First-principles data

## vanadium nitride in Fm-3m
LDA results
unit-cell volume (8 atoms): 66.10 Å³

## GaAlIn8P6Sb4 in C2
PET-MAD-S 1.6 (machine-learned potential) results
volume of the unit cell: 1120 Å³
number of atoms in the cell: 40

## Au2PTe3I2 in Pm
PET-OMat-S (machine-learned potential) results
cell volume: 242.6 Å³
number of formula units Z: 1

## NbTaSc2O8 in C2
MACE-MPA-0 (machine-learned potential) results
unit cell volume: 273.9 Å³
number of formula units Z: 2

## CoNi2Si in F-43m
MACE-MPA-0 (machine-learned potential) results
cell volume (Z = 4): 171.4 Å³

## TcOs in P-6m2
r2SCAN results
unit cell volume: 28.16 Å³
number of formula units Z: 1

## V2CO in R-3m
PBEsol results
volume of the conventional unit cell (hexagonal axes, 12 atoms): 108.1 Å³
volume per atom: 9.009 Å³

## Co2Sc2Se5 in Cmc21
r2SCAN+rVV10 results
unit cell volume: 3257 Å³
number of formula units Z: 16
volume per atom: 22.62 Å³

## UIr3B2 in P6/mmm
r2SCAN+rVV10 results
conventional cell volume (Z = 1): 80.46 Å³

## La2O3 in R-3
r2SCAN results
cell volume (hexagonal axes, 30 atoms): 564.1 Å³
volume per atom: 18.80 Å³

## Zr2Pt2In in P42/mnm
r2SCAN results
unit cell volume (20 atoms): 388.4 Å³
volume per atom: 19.42 Å³

## CsPd2F5 in Imma
PBE results
conventional cell volume: 585.9 Å³
number of formula units Z: 4

## MoZrCaO6 in P312
MACE-MPA-0 (machine-learned potential) results
unit-cell volume: 126.9 Å³
number of atoms in the cell: 9

## GeSi2 in Imm2
GFN1-xTB (tight binding) results
unit-cell volume (12 atoms): 272.8 Å³
volume per atom: 22.74 Å³

## GaCu2Sc in P4/mmm
TM results
unit cell volume: 59.11 Å³
number of formula units Z: 1

## C5H5NO in P41212
rVV10 results
conventional cell volume (48 atoms): 434.1 Å³

## Tb2Ni2Cd in P4/mbm
PBE results
conventional cell volume: 200.8 Å³
number of formula units Z: 2

## ordered In1.9375Al0.0625O3 in R3
r2SCANh results
cell volume V (hexagonal axes): 2995 Å³
number of atoms in the cell: 240

## AlBeZn3AsS4 in C2
r2SCAN results
unit cell volume (40 atoms): 762.8 Å³
volume per atom: 19.07 Å³

## Mn2IrPtSn2 in P-4m2
r2SCAN results
volume of the unit cell: 118.2 Å³
number of atoms in the cell: 6
volume per atom: 19.70 Å³

## Pt6ZrSi6 in P6/mmm
BLYP results
unit cell volume: 221.5 Å³
number of formula units Z: 1

## Zr3O in R32
SevenNet-0 (machine-learned potential) results
conventional cell volume (hexagonal axes): 877.5 Å³
number of formula units Z: 12
volume per atom: 18.28 Å³

## Ag5Sc6 in Immm
r2SCAN results
unit cell volume (22 atoms): 462.7 Å³

## AlGa2In3Sb6 in C222
WC results
volume of the unit cell (24 atoms): 768.3 Å³